Compound & Space group & System & Functional & Remark & Result \\
\hline
gallium nitride & - & Ca–As defect pair (Ca_{Ga}–As_{N}) & r2SCAN & As_N–Ca_Ga can rearrange into a lower defect & binding energy (positive if they attract) (As_N(+1) + Ca_Ga(0) → As_N–Ca_Ga(+1)) 0.29 eV; binding energy (positive if they attract) (As_N(0) + Ca_Ga(0) → As_N–Ca_Ga(0)) 0.27 eV; binding energy (positive if they attract) (As_N(0) + Ca_Ga(-1) → As_N–Ca_Ga(-1)) -0.39 eV \\
3C-silicon carbide & - & N–Al defect pair (N_{C}–Al_{Si}) & HSE06 & - & binding energy (positive if they attract) (Al_Si(-1) + N_C(+1) → Al_Si–N_C(0)) 1.05 eV \\
zircon-type ZrSiO4 & - & La–La defect pair (La_{Zr}–La_{Zr}) & HSE06 & - & binding energy (positive if they attract) (Fermi level at mid-gap) -0.26 eV; binding energy (positive if they attract) (Fermi level at the host's own trapped electron's level) -0.26 eV \\
m-hafnia & - & vacancy–Zr defect pair (V_{Hf}–Zr_{Hf}) & HSE06 & the host may rearrange around Zr_Hf–v_Hf(0); the host may rearrange around v_Hf(0) & binding energy (positive if they attract) (Zr_Hf(0) + v_Hf(0) → Zr_Hf–v_Hf(0)) 0.04 eV \\
α-aluminum oxide & - & C–C defect pair (C_{O}–C_{O}) & HSE06 & C_O–C_O(+4) may not be converged; the host may rearrange around C_O–C_O(+4); a level of C_O–C_O may be missing & binding energy (positive if they attract) (C_O(+2) + C_O(+2) → C_O–C_O(+4)) 3.21 eV \\
zinc oxide & - & Mg–Li defect pair (Mg_{Zn}–Li_{Zn}) & PBE0 & a level of Li_Zn(0) may be missing; Li_Zn probably holds its hole too weakly here & binding energy (positive if they attract) (Li_Zn(0) + Mg_Zn(0) → Li_Zn–Mg_Zn(0)) 0.00 eV \\
alpha-quartz SiO2 & P3221 & S on O's site next to interstitial H & HSE06 & - & binding energy (positive if they attract) (Fermi level at mid-gap) 0.37 eV; binding energy (positive if they attract) (Fermi level at the conduction band's bottom) 0.57 eV; binding energy (positive if they attract) (between neutral defects) 0.11 eV \\